First-principles data

MS-PBEl gives CoNi2InSb in No. 156 a volume of the unit cell of 76.19 Å³ and a number of atoms in the cell of 5.
rev-vdW-DF2 predicts that IrAsO2F6 in No. 65 has a volume of the unit cell of 270.7 Å³ and a number of atoms in the cell of 20.
HSE06 hybrid DFT gives stannite Cu2CdSiTe4 a volume of the unit cell of 451.7 Å³ and a number of atoms in the cell of 16.
DFT-LDA gives Hg4Se3Te in Cm (remark: doubtful) a volume of the unit cell (16 atoms) of 471.8 Å³.
WC predicts that CaIn2 in No. 166 has a volume of the unit cell (hexagonal axes, 9 atoms) of 257.1 Å³.
PET-OMat-S (machine-learned potential) predicts that LuAu2 in No. 191 has a volume of the unit cell (3 atoms) of 63.22 Å³ and a volume per atom of 21.07 Å³.
MACE-MPA-0+D3(BJ) (machine-learned potential) predicts that B2Se3 in No. 152 has a volume of the unit cell of 319.9 Å³ and a number of atoms in the cell of 15.
r2SCAN meta-GGA gives Pb2TiSe2S2 in No. 42 a volume of the unit cell of 855.2 Å³ and a number of atoms in the cell of 28.
r2SCAN meta-GGA gives LiBaCl3 in No. 221 a volume of the unit cell (Z = 1) of 115.0 Å³ and a volume per atom of 23.00 Å³.
HSE06 hybrid DFT predicts that MoCuAl in No. 69 has a volume of the unit cell of 340.9 Å³ and a number of atoms in the cell of 24.
r2SCAN meta-GGA predicts that Eu3S2F4 in No. 139 has a volume of the unit cell (Z = 2) of 307.6 Å³ and a volume per atom of 17.09 Å³.
r2SCAN meta-GGA predicts that GaAlTe3 in No. 36 has a volume of the unit cell of 644.8 Å³ and a number of formula units Z of 4.